CaYIn₆ (P4/mmm) by time-dependent r²SCAN -> TDDFT principal electron energy-loss peak position 12.1 eV